Calculated properties

At the r2SCAN+rVV10 level, C₈H₂₄Cl₂CuN₄O₈ (P-1, No. 2) shows an average Bader volume of N of 10.0 Å³, an average Bader volume of H of 5.6 Å³, an average Bader volume of Cu of 10.6 Å³, an average Bader volume of C of 8.1 Å³, an average Bader volume of O of 16.3 Å³ and an average Bader volume of Cl of 5.4 Å³.

At the r²SCAN level, Ta₂LaN₄ (Cmcm, No. 63) shows a closest Ta–N contact distance of 2.04 Å and a closest La–N contact distance of 2.53 Å.

At the r²SCAN level, Cu₄PtMn (C2/m, No. 12) shows a Mn-projected spin moment magnitude from a calculation with spin-orbit coupling of 3.96 μ_B.

At the r2SCAN+rVV10 shifted to the HSE06 gap level, SnHgBaS₄ (Pnn2, No. 34) shows a refractive index in the long-wavelength limit of 2.33, an ε_inf of 5.45, a n at 589 nm of 2.47, a birefringence in the long-wavelength limit of 0.183, a refractive-index anisotropy at 589 nm of 0.219 and an Abbe coefficient of 13.

According to r2SCAN+rVV10, NaCu2RuCl8 (P-1) has a ΔEf of -0.99 eV atom⁻¹.

At the r2SCAN shifted to the HSE06 gap level, KClF (I4/mmm) shows a computed optical absorption onset relative to Eg of 0.66 eV, a photon energy at which the direct absorption coefficient reaches 10 μm⁻¹ of 5.09 eV, a direct absorption coefficient at 589 nm of 0.00 per μm and a theoretical maximum power conversion efficiency of a 0.5 μm thick solar cell from direct absorption of 0.0 %.

At the r²SCAN level, Cr₃Ge/AlSb(001) shows an interface energy of 1.65 J/m^2.

According to r²SCAN, Hf7Nb2N9 (Fm-3m) has a D_calc of 12.60 g cm⁻³, a cohesive energy of 7.31 eV atom⁻¹ and a N(EF) of 0.311 per eV per atom.

At the r²SCAN level, TaSc₃O₇ (C222₁, No. 20) shows a ΔEf of -3.56 eV atom⁻¹.

According to r2SCAN+rVV10 with HSE06 band edges, a Ge-site vacancy in RbGe₃As₃ (Pnma, No. 62) (Wyckoff position 4c at (0.41, 0.25, 0.74), growth conditions giving the defect its lowest formation energy) (remark: further charges may be stable) has a defect formation energy at the valence band maximum (q = +1) of 1.49 eV, a defect formation energy at the valence band maximum (q = 0) of 1.65 eV, a defect formation energy at the valence band maximum (q = -1) of 2.28 eV and a defect formation energy at the valence band maximum (q = -2) of 3.05 eV.

At the r2SCAN+rVV10 level, CrS₂ (R3m, No. 160) (T = 600 K) shows a heat-carrier mean free path (median) of 39 nm, a median heat-carrier speed of 3.7 km/s and a median lifetime of heat-carrying phonons of 7.9 ps.

According to r2SCAN+SOC, neutral Y on the La site in ScY₃La₃Se₈ (R-3m, No. 166) (supercell of 30 atoms) has a density of states within about 0.4 eV of the Fermi energy of 0.513 states/eV per atom.

According to WC, Li₃Zn (I4/mmm, No. 139) (fixed ZnAl₃ cell) has a density of states within about 0.2 eV of the Fermi energy of 0.385 states/eV per atom and a mean carrier speed at the Fermi energy of 8.375 10⁵ m/s.

According to r²SCAN, Te as a dilute alloying solute in CrB-type MnB (remark: it replaces Mn; with a chemical potential of -0.82 eV for the replaced atom) has a solution enthalpy referenced to the pure solute element of 6.77 eV.

At the r²SCAN level, Mg_Ga at the ErAs(001)/GaAs(001) interface with As termination (1.56·10¹⁴ at./cm²) (remark: an idealized interface; this method failed its lab check on Si and Ge) shows a relative energy (Ga site in bulk-like GaAs vs. main interface site) of 0.27 eV, an energy change on moving the dopant from the main interface site to the Ga site in the sixth atomic layer on the GaAs side of 0.26 eV, a site energy w.r.t. the main interface site (substituting for Ga, 4th GaAs atomic layer) of 0.00 eV and a dopant energy on the Ga lattice site in the second GaAs atomic layer from the interface, relative to the primary interface site of 0.13 eV.

At the HSE level, UNaK₂F₆ (Fm-3m, No. 225) (remark: doubtful: it includes the strain energy of another functional's geometry) shows a ΔEf of -3.09 eV atom⁻¹.